HgZnP2O7 (C2) by hybrid DFT (HSE06) -> theoretical bandgap energy 3.89 eV
monoclinic Cr5La5O14 (C2) by r2SCAN+U -> net magnetic moment μ 0.00 μB per atom
tetragonal AgSrPoF (P4/nmm) by hybrid DFT (HSE06) -> theoretical E_g^dir 1.28 eV, theoretical band gap with SOC 0.60 eV, theoretical SOC-corrected minimum direct gap 0.60 eV
junction between MgS0.625Te0.375 and AlP0.5Sb0.5 on a (110) InP substrate by HSE06 + SOC (remark: this method failed a lab check: barrier for electrons) -> conduction band discontinuity ΔE_c (positive if higher in AlP0.5Sb0.5) -0.218 eV
tetragonal SnIn (P4/mmm) by DFT (LDA) (remark: without LO-TO splitting) -> maximum zone-center phonon frequency (no LO-TO splitting) 94 cm⁻¹
tetragonal MnRbCsCl4Br2 (I-4m2) by PBEsol+DMFT -> largest paramagnetic-state d-shell local moment at long times 3.304 μ_B, largest instantaneous d-electron local moment 3.511 μ_B
hexagonal PdMgY (P-62m), neutral V_Y, Y-rich by DFT (r2SCAN) -> formation energy before relaxation 2.84 eV
rhombohedral Sr3TeO6 (R-3) by DFT (r2SCAN) -> mean net atomic charge of Sr from Bader analysis 1.62 e, mean net atomic charge of Te from Bader analysis 3.42 e, mean net atomic charge of O from Bader analysis -1.38 e
tetragonal SnNi2La5 (I4/mcm) by DFT (r2SCAN) -> net μ_spin (SOC) 0.60 μB per formula unit
monoclinic Ru2Ca2Si2B (C2/m) by DFT (r2SCAN) -> absorption cross section per particle volume (C_abs/V) for a small sphere immersed in water, 400 to 700 nm 16 μm²/μm³, absorption cross section per particle volume (C_abs/V) for a small sphere immersed in water, 700 to 1350 nm 6.6 μm²/μm³
BaPt3Cu2 (P6/mmm) by HSEsol -> elastic stiffness c33 254.8 GPa, elastic stiffness c44 61.01 GPa, Poisson's ratio ν_H in the Hill approximation 0.297, polycrystalline P-wave velocity 4.198 km s⁻¹, transverse wave speed c_T in a polycrystalline solid 2.257 km s⁻¹, Debye temperature from elastic constants 288.6 K
LaCrAsO (P4/nmm) by DFT (r2SCAN) -> formation energy -2.03 eV per atom
cubic In2NiPd (Fm-3m) by hybrid DFT (HSE06) (remark: doubtful: it includes the strain energy of another functional's geometry) -> formation energy -0.43 eV per atom
trigonal Cr2Ba3H12 (P-3m1) by DFT (r2SCAN) -> m_e* 1.90 m₀
tetragonal Zn4CuPd5 (P4/mmm) by DFT (r2SCAN) -> absorptive part of the interband relative permittivity at 0.5 eV 32, absorptive part of the interband relative permittivity at 0.75 eV 28, absorptive part of the interband relative permittivity at 1 eV 21, absorptive part of the interband relative permittivity at 1.25 eV 19, absorptive part of the interband relative permittivity at 1.5 eV 16, absorptive part of the interband relative permittivity at 2 eV 12
Y2CrN3 (Immm) by r2SCAN + SOC -> orbital magnetic moment of chromium with spins along the a axis -0.014 μ_B, orbital magnetic moment of chromium with spins along c -0.017 μ_B